Simulation summary

| crystal | space group | theory | imaginary part of the dielectric constant due to interband transitions at 0.5 eV | imaginary part of the dielectric constant due to interband transitions at 0.75 eV | imaginary part of the dielectric constant due to interband transitions at 1 eV | imaginary part of the dielectric constant due to interband transitions at 1.25 eV | imaginary part of the dielectric constant due to interband transitions at 1.5 eV | imaginary part of the dielectric constant due to interband transitions at 2 eV |
|---|---|---|---|---|---|---|---|---|
| ScV2Al4 | I4/mmm | r2SCAN | 28 | 23 | 16 | 22 | 24 | 23 |
| NpAl3 | Pm-3m | r2SCAN | 91 | 41 | 25 | 24 | 22 | 24 |